Computed values

BaCa2AgF8 [P-1] | r2SCAN meta-GGA | phonon entropy S_ph(50 K): 30 J/(mol K) | phonon entropy S_ph(100 K): 100 J/(mol K) | phonon entropy S_ph(200 K): 235 J/(mol K) | phonon entropy S_ph(298 K): 337 J/(mol K) | phonon entropy S_ph(600 K): 534 J/(mol K) | phonon entropy S_ph(1000 K): 685 J/(mol K)
FeMg₃₀MnO₃₂ [#47] | r²SCAN+U | phonon entropy S_ph(50 K): 6 J/(mol K) | phonon entropy S_ph(100 K): 96 J/(mol K) | phonon entropy S_ph(200 K): 480 J/(mol K) | phonon entropy S_ph(298 K): 896 J/(mol K) | phonon entropy S_ph(600 K): 1843 J/(mol K) | phonon entropy S_ph(1000 K): 2618 J/(mol K)
Mg6CoMnO8 [P4/mmm] | r²SCAN+U | phonon entropy S_ph(50 K): 3 J/(mol K) | phonon entropy S_ph(100 K): 32 J/(mol K) | phonon entropy S_ph(200 K): 141 J/(mol K) | phonon entropy S_ph(298 K): 250 J/(mol K) | phonon entropy S_ph(600 K): 491 J/(mol K) | phonon entropy S_ph(1000 K): 686 J/(mol K)
AuNa₂Sb [#63] | r²SCAN+rVV10 | phonon entropy S_ph(50 K): 34.0 J/(mol K) | phonon entropy S_ph(100 K): 79.2 J/(mol K) | phonon entropy S_ph(200 K): 139.6 J/(mol K) | phonon entropy S_ph(298 K): 178.0 J/(mol K) | phonon entropy S_ph(600 K): 246.4 J/(mol K) | phonon entropy S_ph(1000 K): 297.2 J/(mol K)